Zr2AgAuZn2 in Amm2, orthorhombic / SevenNet-0 (machine-learned potential) / unit-cell volume: 221.3 Å³ / number of formula units Z: 2 / volume per atom: 18.44 Å³
Sn in Pa-3, cubic / r²SCAN / volume of the conventional unit cell: 227.8 Å³ / number of atoms in the cell: 8
Hf2Ti2Cd2AlGa in Pmm2, orthorhombic / HSE06 / unit cell volume: 294.9 Å³ / number of formula units Z: 2
Ta3NbV2N3 in P1, triclinic / MACE-MPA-0 (machine-learned potential) / volume of the conventional unit cell (Z = 1): 114.2 Å³
Ba2SmInSe5 in Cmc21, orthorhombic / vdW-DF3-opt2 / volume of the conventional unit cell: 1073 Å³ / number of formula units Z: 4
LiHf2ZrS6 in P-31m, trigonal / r²SCAN / unit cell volume: 214.7 Å³ / number of atoms in the cell: 10
BaCaNb2O6 in P4/mmm / GGA-PBEsol / volume of the unit cell: 130.5 Å³ / number of atoms in the cell: 10
GaAl5SbAs5 in P3m1 / HSEsol / cell volume: 281.4 Å³ / number of formula units Z: 1 / volume per atom: 23.45 Å³
chalcopyrite AgAlTe2 / PET-OMAD-S (machine-learned potential) / unit cell volume: 480.3 Å³ / number of atoms in the cell: 16 / volume per atom: 30.02 Å³
Cs2AuCl in P4/mmm, tetragonal / LDA / cell volume: 123.4 Å³ / number of formula units Z: 1
V2Mn2Fe5Al4 in Cmcm, orthorhombic / r²SCAN / volume of the conventional unit cell (52 atoms): 625.6 Å³ / volume per atom: 12.03 Å³
MnFe3Al4 in P4/mmm / r²SCAN / cell volume V (8 atoms): 104.3 Å³
ZnSnO3 in C2/m, monoclinic / SevenNet-0+D3(BJ) (machine-learned potential) / unit cell volume (20 atoms): 259.4 Å³
Li7Rh in P4/mmm, tetragonal / r²SCAN / unit cell volume (8 atoms): 131.8 Å³
Hf2Ir2Co2InZn in P-4m2, tetragonal / GGA-PBEsol / unit cell volume (8 atoms): 121.6 Å³
LiFeAs in P4/nmm / GGA-PBEsol / unit cell volume: 85.45 Å³ / number of formula units Z: 2 / volume per atom: 14.24 Å³
Ag2InGaSe2Te2 in C2 / r²SCAN / cell volume V: 469.3 Å³ / number of formula units Z: 2 / volume per atom: 29.33 Å³
BeAg2SnS4 in I-4, tetragonal / GGA-PBEsol / volume of the conventional unit cell (16 atoms): 328.9 Å³ / volume per atom: 20.55 Å³
PbO-type FeTe / r²SCAN / volume of the conventional unit cell: 106.8 Å³ / number of atoms in the cell: 4 / volume per atom: 26.69 Å³
CuSbTe in Pnma, orthorhombic / PET-OMAD-S (machine-learned potential) / unit-cell volume: 334.3 Å³ / number of atoms in the cell: 12 / volume per atom: 27.86 Å³
MoWB4 in R3m, rhombohedral / PET-OMat-S (machine-learned potential) / unit-cell volume (hexagonal axes, 18 atoms): 165.8 Å³
VP2 in C2/m, monoclinic / BEEF-vdW / unit-cell volume (12 atoms): 164.1 Å³
rutile-type ZrO2 in P42/mnm, tetragonal / MACE-MPA-0 (machine-learned potential) / unit cell volume: 79.98 Å³ / number of atoms in the cell: 6
Al3MoC4 in R-3m / r²SCAN / conventional cell volume (hexagonal axes, 24 atoms): 234.4 Å³
HfCuIn in P63mc, hexagonal / r²SCAN / conventional cell volume (Z = 2): 111.4 Å³
SrPtO3 in R-3, rhombohedral / r2SCAN+D3(BJ) / cell volume V (hexagonal axes): 418.1 Å³ / number of formula units Z: 6
Rb2LiRhF6 in P-3m1, trigonal / PET-MAD-S 1.6 (machine-learned potential) / unit cell volume: 152.7 Å³ / number of formula units Z: 1
ZrNbSi2 in R-3m / GGA-PBE / unit-cell volume (hexagonal axes): 218.8 Å³ / number of formula units Z: 3
NbI5 in P-1, triclinic / r2SCAN+D4 / volume of the unit cell (Z = 2): 478.1 Å³
MoIr2Co in I4/mmm, tetragonal / GGA-PBEsol / unit cell volume: 107.5 Å³ / number of formula units Z: 2
Ti2TaAlC2 in P63/mmc, hexagonal / r²SCAN / unit cell volume (12 atoms): 155.3 Å³ / volume per atom: 12.94 Å³
GdTbAg2Te4 in Cmm2, orthorhombic / r2SCAN+rVV10 / unit cell volume (16 atoms): 472.8 Å³